DFT results

## Si2CN4 (Aea2), uniaxial [100] strain of +2.4%
PET-MAD-S 1.6 (machine-learned potential) results
lowest ω_opt(Γ) (< 0 if imaginary): 107.1 cm⁻¹

## GeZrO3 (R3m)
DFT (LDA) results
lowest ω_opt(Γ) (< 0 if imaginary): 184.5 cm⁻¹